DFT results

Q: What does vdW-DF3-opt2 give for chalcopyrite CuGaS2?
A: The unit-cell volume (Z = 4) is 298.5 Å³.